Calculated properties

Al4PtRhY2 [Amm2] / DFT (r2SCAN) / elastic tensor component C44 38.1 GPa / elastic tensor component C55 58.0 GPa / elastic tensor component C66 90.6 GPa
Sc2InB2 [Cmmm] / DFT (r2SCAN) / elastic tensor component C11 309 GPa / elastic tensor component C12 65.8 GPa / elastic tensor component C13 54.1 GPa / elastic tensor component C22 128 GPa / elastic tensor component C23 92.8 GPa / elastic tensor component C33 203 GPa
CoHoB5O10 [P21/c] / r2SCAN+U / elastic tensor component C11 229 GPa / elastic tensor component C12 106 GPa / elastic tensor component C13 138 GPa / elastic tensor component C22 271 GPa / elastic tensor component C23 122 GPa / elastic tensor component C33 287 GPa
PtSi3As2 [P1] / DFT (r2SCAN) / elastic tensor component C44 78.8 GPa / elastic tensor component C55 107 GPa / elastic tensor component C66 96.4 GPa / elastic tensor component C14 10.0 GPa / elastic tensor component C15 1.6 GPa / elastic tensor component C16 -10.3 GPa
SnMoTi2 [P4/mmm] / DFT (r2SCAN) / elastic tensor component C11 220 GPa / elastic tensor component C12 123 GPa / elastic tensor component C13 107 GPa / elastic tensor component C33 226 GPa / elastic tensor component C44 74.2 GPa / elastic tensor component C66 60.7 GPa
Ir2Ag3LiO6 [C2/m] / DFT (r2SCAN) / elastic tensor component C44 13.4 GPa / elastic tensor component C55 13.6 GPa / elastic tensor component C66 25.3 GPa / elastic tensor component C15 -1.2 GPa / elastic tensor component C25 2.1 GPa / elastic tensor component C35 1.0 GPa
PuNaCsCl6 [P-31c] / r2SCAN+rVV10 / elastic tensor component C11 19.4 GPa / elastic tensor component C12 12.3 GPa / elastic tensor component C13 9.9 GPa / elastic tensor component C33 11.5 GPa / elastic tensor component C44 7.1 GPa / elastic tensor component C15 3.6 GPa
Cr3Mo2B4 [P21/c] / DFT (r2SCAN) / elastic tensor component C11 550 GPa / elastic tensor component C12 189 GPa / elastic tensor component C13 192 GPa / elastic tensor component C22 534 GPa / elastic tensor component C23 174 GPa / elastic tensor component C33 465 GPa